First-principles data

Within r2SCAN meta-GGA, Tc5Si3 (P4/mmm) is found to have a volume of 13.2 Å³ per atom.
K6ZnS4 (P63mc) was studied in r²SCAN+rVV10, where its volume equals 28.2 Å³ per atom.
Within r2SCAN meta-GGA, ScMnGa5 (P4/mmm) is found to have a volume of 16.8 Å³ per atom.
Ba3SnSi3Se (R3c) was studied in r²SCAN+rVV10, where its volume equals 32.6 Å³ per atom.